DFT results

compound; symmetry; theory; result
Ti₄CrMn₅; P4/mmm; DFT-r2SCAN; unit cell volume (10 atoms) 139.4 Å³
CrUO₆; C2/c; r2SCAN+U; unit cell volume (Z = 4) 563.5 Å³
Sr₂TiN₂Br₂; I4/mmm; SevenNet-l3i5+D3(BJ) (machine-learned potential); "unit cell volume 274.6 Å³; number of atoms in the cell 14"
LiCo₆Ge₆; P6/mmm; DFT-r2SCAN; "unit cell volume 165.5 Å³; number of formula units Z 1"